First-principles data

AlIn2Y (P4/mmm, no. 123)
functional: r²SCAN
volume of the unit cell: 90.84 Å³
number of formula units Z: 1

Nb2ZrCuSe6 (P6_3/mcm, no. 193)
functional: r2SCAN+rVV10
volume of the unit cell: 413.8 Å³
number of formula units Z: 2
volume per atom: 20.69 Å³

beta-potassium hexafluoroaluminate
functional: GGA-PBEsol
volume of the unit cell (100 atoms): 1516 Å³

Mg2LaZnAs3 (P63/mmc)
functional: r²SCAN
volume of the unit cell: 345.1 Å³
number of formula units Z: 2

ZnO (P42/mnm)
functional: GGA-PBE
volume of the unit cell (Z = 4): 103.9 Å³
volume per atom: 12.99 Å³

β-zirconium
functional: MEAM (force field)
volume of the unit cell: 45.89 Å³
number of atoms in the cell: 2
volume per atom: 22.94 Å³

AlB2-type NbB2 (P6/mmm)
functional: SG4
volume of the unit cell: 27.21 Å³
number of formula units Z: 1
volume per atom: 9.070 Å³

zinc tin arsenide (R3m, no. 160)
functional: SevenNet-l3i5 (machine-learned potential)
volume of the unit cell (hexagonal axes, 12 atoms): 316.0 Å³